compound & space group & theory & result \\
\hline
WV2O8 & Cm, no. 8 & r2SCAN+U & unit-cell volume (22 atoms) 285.3 Å³; volume per atom 12.97 Å³ \\
K2AgVSe4 & Fddd & DFT (r2SCAN) & unit-cell volume 1865 Å³; number of atoms in the cell 64 \\
Li2B6C15N3 & P-62m, no. 189 & DFT (r2SCAN) & unit-cell volume (Z = 1) 249.3 Å³ \\
Ba3S2Se & P-3m1, no. 164 & PET-OMAD-S (machine-learned potential) & unit-cell volume 198.1 Å³; number of atoms in the cell 6 \\